Simulation summary

Within r²SCAN+U, zircon-type neodymium chromate(V) is found to have a TN (without 4f moments) of 25 K, a mean-field ordering temperature excluding 4f moments of 35 K, a Weiss constant θ without 4f-electron moments of -45 K, a width of the magnon spectrum of 18 meV and a max. magnon speed of 8.1 km/s.